Simulation summary

* MgSc3O (space group Cmmm): PBEsol volume of the unit cell (Z = 4) 355.5 Å³